Simulation summary

r²SCAN run on Sc16O15 (R-3m) finished: ρλ along the worst axis = 14.9 ×10⁻¹⁶ Ω m²
HSE06 with spin–orbit coupling run on Al2Ba2O5 (Imma, orthorhombic), n-type conduction finished: S at carrier concentration 1e+18 cm⁻³ and T = 900 K = -540 uV/K, S at carrier concentration 1e+19 cm⁻³ and T = 900 K = -343 uV/K, S at carrier concentration 1e+20 cm⁻³ and T = 900 K = -162 uV/K
r²SCAN run on Zn4RhCa (F-43m, cubic) finished: volume-normalised absorption cross-section of a small spherical particle in water over 400–700 nm = 14 μm²/μm³, volume-normalised absorption cross-section of a small spherical particle in water over 700–1350 nm = 6.6 μm²/μm³
r²SCAN run on Rh4Tm3Ge13 (Pm-3n, cubic) finished: 5d-projected electron count per Tm site in the occupied bands = 2.2, occupied Tm 5d band centre relative to E_F = -3.70 eV, 4d-projected electron count per Rh site in the occupied bands = 8.3, occupied Rh 4d band centre relative to E_F = -3.57 eV, 4s-projected electron count per Ge site in the occupied bands = 1.5, occupied Ge 4s band centre relative to E_F = -8.58 eV
r2SCAN+rVV10 run on Th2KCs3S6 (C2/m, monoclinic) finished: average Bader charge of Cs = 0.79 e, average Bader charge of K = 0.80 e, average Bader charge of Th = 2.36 e, average Bader charge of S = -1.32 e
r2SCAN-L run on CoV2C (R3m, rhombohedral) finished: enthalpy of formation = -0.30 eV atom⁻¹
r²SCAN run on ZrC (P6/mmm, hexagonal), constrained to the ZrO lattice finished: mean nearest-neighbour (NN) spacing = 2.280 Å, C-site bond length averaged over the 5 nearest neighbours = 2.295 Å
HSE run on cubic perovskite NbNaO3 finished: theoretical E_gap = 2.97 eV; vs experiment: optical gap = 3.29 eV (cubic, powder, polymerised gel synthesis, UV-visible absorption)